First-principles data

* orthorhombic LiMn$_{6}$In$_{2}$Sn$_{4}$ in Amm2: r2SCAN net moment per formula unit 0.00 μB
* trigonal CdAl$_{2}$HfS$_{6}$ in P$\bar{3}$m1: r²SCAN+rVV10 total spin moment 0.00 μB/formula unit
* antiperovskite rubidium auride oxide in Pm$\bar{3}$m: r2SCAN net magnetic moment 0.00 μB/formula unit
* tetragonal BeCN$_{2}$ in I$\bar{4}$m2: r²SCAN+rVV10 total spin moment 0.00 μB per formula unit